DFT results

- Cd₅TeS₄ (space group I4̄, no. 82), temperature: 600, bands: hse06, carriers: electrons, doping: 19: derived from AMSET without the carriers' screening of phonons (r2SCAN's bands fitted to HSE06's, with spin-orbit coupling), and from the phonons' Boltzmann equation (r2SCAN+rVV10) dimensionless figure of merit at 600 K, optimised over electron concentration, with the phonon thermal conductivity scaled from 300 K 0.098